We ran PET-MAD-S 1.6 (machine-learned potential) on Hf3Zr3C2N4 in Amm2 and found that its ΔHf is -1.7 eV/atom.

We ran r²SCAN on Pr2O2Te in I4/mmm and found that its ΔHf is -3.1 eV/atom.

We ran r²SCAN on NaCl-type CuBr and found that its ΔHf is -0.2 eV/atom. Measurements on CuBr (sphalerite, F-43m) find a formation enthalpy of -104.6 kJ/mol.

We ran PET-OMat-S (machine-learned potential) on Ga2AlP3 in P3m1 and found that its ΔHf is -0.5 eV/atom.

We ran r²SCAN on LiFe3As2 in P4mm and found that its ΔHf is -0.2 eV/atom.

We ran HSE06 on SrSn2P2 in R-3m and found that its ΔHf is -0.5 eV/atom.

When K2LaIrO6 in Fm-3m is calculated with r²SCAN, the ΔHf is -1.8 eV/atom.

We ran r²SCAN on Zr4Co2Cd2In3 in P2/m and found that its ΔHf is -0.3 eV/atom.

When RbClO3 in R3m is calculated with r²SCAN0, the ΔHf is -0.8 eV/atom. When it is measured, the formation enthalpy is -392.4 kJ/mol, or -0.8134 eV/atom (298 K).

We ran r²SCAN on Cr3Si-type Mo3Os and found that its ΔHf is 0.0 eV/atom.

We ran r²SCAN+rVV10 on MgV4O6 in C2/m and found that its ΔHf is -2.6 eV/atom.

When Ba2TiReO6 in P21/m is calculated with r²SCAN+U, the ΔHf is -2.8 eV/atom.